First-principles data

rVV10 run on trigonal SnGeS3 (P-31m) finished: density of states within about 0.2 eV of the Fermi energy = 0.488 states/eV per atom